W₂Nb in Cmcm by PBEsol+DMFT => electronic heat capacity coefficient γ 2.985 mJ/(mol K²)
Ru3Ni2 in R-3m by PBEsol+DMFT => electronic heat capacity coefficient γ 29.415 mJ/(mol K²)